Calculated properties

r²SCAN predicts that monoclinic gold ruthenium telluride AuRuTe4(101) [P2/m] has a γ_surf of 0.51 J m⁻².